Within r2SCAN+rVV10, Re4O9Cl8 [P-1] is found to have a formation energy relative to the convex hull of 15 meV/atom, a crystal binding energy relative to isolated atoms of 4.56 eV/atom, a calculated density of 4.51 g cm⁻³ and an energy of formation including the spin-orbit interaction of -1.303 eV/atom. Within r2SCAN, Ca2Mg2Au4AlGa [C222] (-1.5% biaxial strain in the (010) plane) is found to have a lowest zone-centre optic mode frequency (negative when imaginary) of 43.64 cm⁻¹. Within r2SCAN+rVV10, Gd2NBr3 [P-1] (at 300 K) is found to have a median group velocity of heat-carrying phonons along the direction of lowest thermal conductivity of 1.2 km/s and a median phonon lifetime (heat-carrying modes, minimum-κ direction) of 7.2 ps. Within r2SCAN, hcp aluminium is found to have a small-sphere absorption in water over the 400–700 nm range of 1.6 μm²/μm³ and a small-sphere absorption in water over the 700–1350 nm range of 0.59 μm²/μm³.